compound & space group & theory & low-frequency dielectric constant \\
\hline
NaCu3Te2 & R-3m & DFT (r2SCAN) & 21.7 \\